First-principles data

crystal	space group	system	theory	remark	result	observed
K2CaThSe4	P2/m	-	r2SCAN+rVV10	-	centroid of the K-projected phonon DOS 121 cm^-1; centroid of the Ca-projected phonon DOS 173 cm^-1; centroid of the Th-projected phonon DOS 99 cm^-1; centroid of the Se-projected phonon DOS 126 cm^-1	-
double perovskite NbInBa2O6	-	point defect V(Nb)	DD-RSH-CAM	further charges may be stable	ε(3+/2+) − E_v 1.87 eV; E_c − ε(3+/2+) 4.41 eV; ε(2+/1-) − E_v 2.46 eV; E_c − ε(2+/1-) 3.82 eV; ε(1-/5-) − E_v 2.86 eV; E_c − ε(1-/5-) 3.42 eV	-
orthorhombic ZnNi2SrF8	Cmmm	-	DFT-HSE06	-	V/N 13.2 A^3/atom	-
orthorhombic Ag4PdNi	Pmmm	cell parameters taken from PtPdAg4	SevenNet-0 (machine-learned potential)	-	lowest q = 0 optical phonon frequency ν_opt (minus sign if imaginary) 26.16 cm^-1	-
monoclinic C4H12Cl4S2Sn	P2_1/c	-	r2SCAN+rVV10	-	tin 5s occupation number per atom 1.1; DOS-weighted average of E − E_VBM over occupied Sn 5s states -7.58 eV; tin 5p occupation number per atom 1.8; carbon 2p occupation number per atom 3.4; hydrogen 1s occupation number per atom 0.6; DOS-weighted average of E − E_VBM over occupied H 1s states -4.57 eV	-
tetragonal GaAgGeS4	I-4	point defect Ge(Ga), at the allowed chemical potentials that minimize its formation energy	r2SCAN with HSE06 band edges	-	charge-state +1 formation energy (E_F at the VB maximum) -1.20 eV; charge-state 0 formation energy (E_F at the VB maximum) 0.96 eV; charge-state -1 formation energy (E_F at the VB maximum) 3.18 eV	-
orthorhombic Al3Zn3Hf2	Pmmm	-	DFT-HSE06	-	computed band-gap energy 0.00 eV	-
hexagonal FeO	P6_3/mmc	parallel spins	HSE12	doubtful: the run may have ended in a false, metastable or unconverged electronic or spin state	computed band-gap energy 0.00 eV	-
tetragonal CuV	P4/mmm	cell parameters taken from VPt	DFT-r2SCAN	-	lowest q = 0 optical phonon frequency ν_opt (minus sign if imaginary) 176.4 cm^-1	-
cubic CdSe (100)/tetragonal Cu2HgSiTe4 (001) interface	-	-	r2SCAN+rVV10	-	work of separation 0.86 J/m²; smallest cross-interface atomic separation 2.39 Å; dipole-induced potential shift at the interface 0.54 eV	-
BiFeSiO5	C2/c	-	DFT-HSE06	-	computed E_g (direct) 3.57 eV; bandgap calculated with spin–orbit coupling (SOC) 3.55 eV; ρ 6.50 g/cm^3; formation energy ΔE_cp relative to the most competing phases 65 meV atom⁻¹	-
Gd2W3O12	C2/c	-	DFT-r2SCAN	-	E_above_hull 0.0 meV atom⁻¹; atomization energy per atom 6.72 eV atom⁻¹; ρ 7.44 g/cm^3; formation energy with SOC -2.826 eV atom⁻¹	density 7470 kg/m³, formation enthalpy -4607 kJ/mol (298 K)
double perovskite DyBa2SbO6	-	point defect F(O)	r2SCAN with HSE06 band edges	-	ZPL (h⁺ capture at q = -1) 3.81 eV; E_rel (h⁺ capture at q = -1) 1.52 eV; mean phonon energy ħω for hole capture at q = -1 55 meV; lower limit on the Huang–Rhys factor for hole capture by a center of charge -1 27.7; emission maximum assuming radiative hole capture by a center of charge -1 2.29 eV	-
trigonal CoK2O2F	P-3m1	-	DFT-HSE06	-	B_0 104 GPa	-
Y2MnS4	Cmc21	-	DFT-r2SCAN	-	rigidity modulus 35.5 GPa; Young's modulus E 92.0 GPa; Poisson ratio 0.30; ρ 3.97 g/cm^3; bulk modulus 75.4 GPa; universal anisotropy 0.39	density 3.94 g/cm³ (MnY2S4 type)
triclinic La(H2PO2)3·H2O	P-1	(1-10)-oriented surface, terminated by H over H2O, PO, 2 H, O, PO, H, LaP and 2 O	r2SCAN+rVV10	-	change in distance of the outermost H atoms from the slab midplane on relaxation 0.10 Å	-
rhombohedral PtMn3O8	R-3m	absolute temperature 300 K	r2SCAN+U+rVV10	-	median speed of heat-carrying phonons along the highest-κ direction 3.4 km/s; median relaxation time of heat-carrying phonons along the highest-κ direction 30 ps	-
Cs4Na2Li2TeSe3	Fmm2	-	DD-PBE0+SOC	-	computed band-gap energy 3.58 eV	-
tetragonal Ag2CaF12	P-4m2	-	r2SCAN+rVV10	-	hole eff. mass (ab plane) 8.1 m0; hole effective mass along the c axis 6.9 m0	-
tetragonal Ga4Au3Sr	P4/mmm	(001)-oriented surface, terminated by half a layer of Sr over Au	DFT-r2SCAN	-	mean of the two principal surface stresses (tension positive) -1.2 N/m	-
LaInGa2	P4/mmm	-	DFT-r2SCAN	-	interband part of Im ε(ω) at a photon energy of 3 eV 6.9; interband part of Im ε(ω) at a photon energy of 5 eV 8.0	-
triclinic V7IrCa12O32	P1	-	DFT-r2SCAN	-	B_0 83 GPa	-
monoclinic Ga9Pd3Yb2	C2/c	-	DFT-r2SCAN	-	interband part of Im ε(ω) at a photon energy of 0.5 eV 42; interband part of Im ε(ω) at a photon energy of 0.75 eV 47; interband part of Im ε(ω) at a photon energy of 1 eV 41; interband part of Im ε(ω) at a photon energy of 1.25 eV 38; interband part of Im ε(ω) at a photon energy of 1.5 eV 38; interband part of Im ε(ω) at a photon energy of 2 eV 36	-
monoclinic Ga16Sr7PoTe16Se16	P2	(101)-oriented surface	DFT-r2SCAN	-	γ_surf 0.22 J/m²	-
rhombohedral V2ZrC2	R-3m	-	DFT-PBEsol	-	formation enthalpy -0.57 eV atom⁻¹	-
tetragonal Li8N2Se	I4_1md	point defect F(Se), at the allowed chemical potentials that minimize its formation energy	r2SCAN with HSE06 band edges	-	formation energy with the Fermi level at midgap 1.04 eV	-
trigonal RhAl2Ac3O9	P-3m1	-	r2SCAN + SOC	-	valence-band spin splitting 0.00 meV; spin-splitting parameter α of the valence band 0.00 eV Å; spin-orbit-induced spin splitting in the conduction band 0.00 meV; spin-splitting coefficient α_CB 0.00 eV Å	-
rhombohedral GeTe (11-20)/tetragonal Cu2ZnGeSe4 (101) heterojunction	-	-	r2SCAN+rVV10 with HSE06 band edges	-	valence-band edge of the film above that of the substrate 0.50 eV; conduction-band edge of the film above that of the substrate 0.41 eV	-
rhombohedral Cr2Ca6N6H	R-3	-	DFT-r2SCAN	-	spacing between the uppermost valence band and the next one of like spin 0.00 eV	-
MAX-phase GaCr2N	-	-	DFT-r2SCAN	-	elastic tensor component C11 274 GPa; elastic tensor component C12 78.1 GPa; elastic tensor component C13 86.4 GPa; elastic tensor component C33 321 GPa; elastic tensor component C44 128 GPa	-
rhombohedral W3MoPb6O18	R3	cell parameters taken from Ba6MoW3O18	DFT-HSE06	-	computed lowest direct bandgap 3.739 eV	-
tetragonal PtAuCaGe2	I-4m2	-	DFT-PBEsol	-	(ρλ)_c 12.44 10⁻¹⁶ Ω m²	-